Calculations on WMoO6 (space group Pc) with a learned potential, harmonic, on a structure that the potential relaxed and DFT didn't yield an upper-to-lower edge frequency ratio of the lowest phonon band gap (machine-learning potential, 1 if no gap) of 1.47, a MLIP zero-point energy E_ZPE of 77.0 meV per atom and a MLIP vibrational entropy S_vib at 298 K of 147.2 J/(mol K).

Calculations on LuPdZn (space group P-62m) with a learned potential, harmonic, on a structure that the potential relaxed and DFT didn't yield an upper-to-lower edge frequency ratio of the lowest phonon band gap (machine-learning potential, 1 if no gap) of 1.05, a MLIP zero-point energy E_ZPE of 21.2 meV per atom and a MLIP vibrational entropy S_vib at 298 K of 126.0 J/(mol K).

With a learned potential, harmonic, on a structure that the potential relaxed and DFT didn't, we obtain for NaMgCl3 (space group Pnma) (element: Na) an upper-to-lower edge frequency ratio of the lowest phonon band gap (machine-learning potential, 1 if no gap) of 1, a MLIP zero-point energy E_ZPE of 32.2 meV per atom, a MLIP vibrational entropy S_vib at 298 K of 164.5 J/(mol K), a Na phonon band center (MLIP) of 137 cm^-1 and a √⟨u²⟩ per Cartesian direction for Na at T = 298 K (machine-learned force field) of 0.166 angstrom.

With PET-OMAD, harmonic (on a structure that the potential relaxed and DFT didn't), we obtain for YCuSe2 (space group P3m1) (element: Cu) an upper-to-lower edge frequency ratio of the lowest phonon band gap (machine-learning potential, 1 if no gap) of 1, a MLIP zero-point energy E_ZPE of 25.9 meV per atom, a MLIP vibrational entropy S_vib at 298 K of 150.4 J/(mol K), a MLIP harmonic CV(298 K) of 95.6 J/(mol K), a Cu phonon band center (MLIP) of 124 cm^-1 and a √⟨u²⟩ per Cartesian direction for Cu at T = 298 K (machine-learned force field) of 0.113 angstrom.

With a learned potential, harmonic, on a structure that the potential relaxed and DFT didn't, we obtain for SnRuSe (space group Pmn2_1) (element: Sn) an upper-to-lower edge frequency ratio of the lowest phonon band gap (machine-learning potential, 1 if no gap) of 1, a MLIP zero-point energy E_ZPE of 33.8 meV per atom, a MLIP vibrational entropy S_vib at 298 K of 93.0 J/(mol K), a Sn phonon band center (MLIP) of 144 cm^-1 and a √⟨u²⟩ per Cartesian direction for Sn at T = 298 K (machine-learned force field) of 0.070 angstrom.

With a learned potential, harmonic, on a structure that the potential relaxed and DFT didn't, we obtain for sodium metaborate (NaBO2) (space group P2_1/c) an upper-to-lower edge frequency ratio of the lowest phonon band gap (machine-learning potential, 1 if no gap) of 1.15, a MLIP zero-point energy E_ZPE of 99.2 meV per atom and a MLIP vibrational entropy S_vib at 298 K of 70.4 J/(mol K). In the lab, NaBO2 (R-3c) shows a standard entropy of 73.5 J/(mol K) (298 K).

With PET-MAD, harmonic (on a structure that the potential relaxed and DFT didn't), we obtain for nickel nitride (Ni3N) (space group R-3c) an upper-to-lower edge frequency ratio of the lowest phonon band gap (machine-learning potential, 1 if no gap) of 1.59, a MLIP zero-point energy E_ZPE of 52.5 meV per atom, a MLIP vibrational entropy S_vib at 298 K of 98.8 J/(mol K) and a MLIP harmonic CV(298 K) of 83.2 J/(mol K).

Calculations on RbVTeO6 (space group C2) with a learned potential, harmonic, on a structure that the potential relaxed and DFT didn't yield an upper-to-lower edge frequency ratio of the lowest phonon band gap (machine-learning potential, 1 if no gap) of 1.14, a MLIP zero-point energy E_ZPE of 71.2 meV per atom and a MLIP vibrational entropy S_vib at 298 K of 189.0 J/(mol K).

With a learned potential, harmonic, on a structure that the potential relaxed and DFT didn't, we obtain for WTeO6 (space group R-3) (element: Te) an upper-to-lower edge frequency ratio of the lowest phonon band gap (machine-learning potential, 1 if no gap) of 1.17, a MLIP zero-point energy E_ZPE of 77.6 meV per atom, a MLIP vibrational entropy S_vib at 298 K of 134.4 J/(mol K), a Te phonon band center (MLIP) of 260 cm^-1 and a √⟨u²⟩ per Cartesian direction for Te at T = 298 K (machine-learned force field) of 0.054 angstrom.

Calculations on orthorhombic TiNiSi (space group Pnma) with a learned potential, harmonic, on a structure that the potential relaxed and DFT didn't yield an upper-to-lower edge frequency ratio of the lowest phonon band gap (machine-learning potential, 1 if no gap) of 1.26, a MLIP zero-point energy E_ZPE of 50.4 meV per atom and a MLIP vibrational entropy S_vib at 298 K of 66.0 J/(mol K).

With a learned potential, harmonic, on a structure that the potential relaxed and DFT didn't, we obtain for K2FeO3 (space group P2_1/c) (element: K) an upper-to-lower edge frequency ratio of the lowest phonon band gap (machine-learning potential, 1 if no gap) of 1.04, a MLIP zero-point energy E_ZPE of 54.2 meV per atom, a MLIP vibrational entropy S_vib at 298 K of 144.0 J/(mol K), a K phonon band center (MLIP) of 148 cm^-1 and a √⟨u²⟩ per Cartesian direction for K at T = 298 K (machine-learned force field) of 0.118 angstrom.

Calculations on Pb2AlCl7 (space group Pmn2_1) with a learned potential, harmonic, on a structure that the potential relaxed and DFT didn't yield an upper-to-lower edge frequency ratio of the lowest phonon band gap (machine-learning potential, 1 if no gap) of 1.04, a MLIP zero-point energy E_ZPE of 29.4 meV per atom and a MLIP vibrational entropy S_vib at 298 K of 410 J/(mol K).